## Sc2CBr2 (R-3m)
r2SCAN+rVV10 results
electron effective mass m*: 0.66 m_0